Computed values

Within HISS, ordered TaSi<sub>0.5</sub>Ge<sub>1.5</sub> (Amm2) is found to have a unit cell volume (12 atoms) of 185.1 Å³. Within r2SCAN+rVV10, In4Te3S (P63mc) is found to have a unit cell volume of 533.1 Å³, a number of formula units Z of 2 and a volume per atom of 33.32 Å³. Cu<sub>2</sub>Au<sub>3</sub>Al<sub>12</sub>Si (C2/m) was studied in r2SCAN, where its unit cell volume (Z = 2) equals 620.3 Å³. Within r2SCAN, Pd<sub>4</sub>Zn<sub>3</sub>Al (P4/mmm) is found to have a unit cell volume of 112.0 Å³ and a number of formula units Z of 1. Within r2SCAN+D3(BJ), SrClI (P4/nmm) is found to have a unit cell volume (Z = 2) of 188.0 Å³ and a volume per atom of 31.34 Å³. ScInO<sub>3</sub> (R3c) was studied in revPBE, where its unit cell volume (hexagonal axes) equals 382.9 Å³ and its number of atoms in the cell equals 30. Within MACE-MPA-0 (machine-learned potential), CaZrNb2O8 (I-4m2) is found to have a unit cell volume (24 atoms) of 346.2 Å³. Within r2SCAN+rVV10, C<sub>7</sub>H<sub>12</sub>ClO<sub>6</sub>P (P-1) is found to have a unit cell volume (54 atoms) of 488.2 Å³ and a volume per atom of 9.040 Å³. Hf2CrN (P63/mmc) was studied in OFR2 (remark: not the ground state), where its unit cell volume equals 119.0 Å³, its number of formula units Z equals 2 and its volume per atom equals 14.88 Å³. GdCo<sub>3</sub>B<sub>2</sub> (P6/mmm) was studied in PET-OMat-S (machine-learned potential), where its unit cell volume equals 65.76 Å³ and its number of atoms in the cell equals 6. TiMoVC<sub>2</sub> (R3m) was studied in r2SCAN, where its unit cell volume (hexagonal axes, Z = 3) equals 166.8 Å³. Within r2SCAN, In<sub>5</sub>GaAsPSb<sub>4</sub> (Cm) is found to have a unit cell volume of 751.1 Å³ and a number of formula units Z of 2.